DFT results

Task: estimate the r²SCAN result for Y4NiS3 in #13.
Answer: closest Y–Ni contact distance 2.70 Å and closest Y–S contact distance 2.75 Å

Task: estimate the r2SCAN+U result for CaCdMnF6 in #102.
Answer: closest Mn–F contact distance 2.12 Å, closest Cd–F contact distance 2.21 Å and closest Ca–F contact distance 2.23 Å

Q: What does r²SCAN give for Al3BN4 in Cm?
A: The closest B–N contact distance is 1.60 Å and the closest Al–N contact distance is 1.81 Å.

Task: estimate the r2SCAN+rVV10 result for C22H28Ag2N4O10S2 in #2.
Answer: closest O–H contact distance 0.97 Å, closest C–H contact distance 1.08 Å, closest C–N contact distance 1.34 Å, minimum C–C interatomic distance 1.38 Å, closest O–S contact distance 1.46 Å and closest Ag–N contact distance 2.13 Å

Task: estimate the r2SCAN+U result for TlPbNpBr6 in P-31c.
Answer: closest Np–Br contact distance 2.92 Å, closest Pb–Br contact distance 3.03 Å and closest Tl–Br contact distance 3.34 Å

Q: What does r²SCAN give for Li8Hg3 in #166?
A: The closest Li–Hg contact distance is 2.76 Å and the minimum Li–Li interatomic distance is 2.78 Å.

Q: What does r²SCAN give for InGa4Al in #12?
A: The closest Ga–Al contact distance is 2.60 Å, the minimum Ga–Ga interatomic distance is 2.62 Å and the closest In–Ga contact distance is 2.73 Å.

Task: estimate the r²SCAN result for La3IrAg2 in #65.
Answer: closest La–Ir contact distance 2.94 Å and closest La–Ag contact distance 3.17 Å

Task: estimate the r2SCAN+rVV10 result for Nb3MoTe8 in #6.
Answer: closest Mo–Te contact distance 2.73 Å and closest Nb–Te contact distance 2.78 Å

Task: estimate the r2SCAN+rVV10 result for Ba2GaBiO in P21/m.
Answer: closest Ga–O contact distance 1.90 Å, closest Ba–O contact distance 2.51 Å and closest Ga–Bi contact distance 3.00 Å

Q: What does r²SCAN give for Heusler Ru2VGa?
A: The closest Ru–Ga contact distance is 2.59 Å and the closest Ru–V contact distance is 2.59 Å.

Task: estimate the r²SCAN result for YMg2Pd in #63.
Answer: closest Mg–Pd contact distance 2.78 Å and closest Y–Pd contact distance 2.95 Å

Task: estimate the r²SCAN result for YScTeO6 in #163.
Answer: closest Te–O contact distance 1.93 Å, closest Sc–O contact distance 2.10 Å and closest Y–O contact distance 2.31 Å

Task: estimate the r2SCAN+rVV10 result for BiHfSe in #156.
Answer: closest Hf–Se contact distance 2.61 Å and closest Bi–Hf contact distance 3.10 Å

Q: What does r²SCAN give for Ho2CF2 in #164?
A: The closest Ho–F contact distance is 2.36 Å and the closest Ho–C contact distance is 2.49 Å.

Task: estimate the r²SCAN result for Na3NdY2S6 in #12.
Answer: closest Y–S contact distance 2.76 Å, closest Nd–S contact distance 2.83 Å and closest Na–S contact distance 2.88 Å